DFT results

formula, space group, system, functional, result
Ra2RhNbO6 (radium rhodium niobium oxide), Fm-3m, -, r²SCAN, formation energy relative to the convex hull 0.0 meV/atom; atomisation energy per atom 5.75 eV/atom; density ρ 8.96 g/cc; ΔE_f with SOC -2.565 eV/atom
Sr0.1Ca0.9WO4, I41/a, random alloy, r²SCAN, mean nearest-neighbour Sr–O distance 2.54 angstrom; mean nearest-neighbour Ca–O distance 2.46 angstrom